compound  space group  functional  remark  total spin moment [μB/formula unit]
orthoferrite YbFO  Pnma, No. 62  B3LYP  in its own antiferromagnetic order  0.00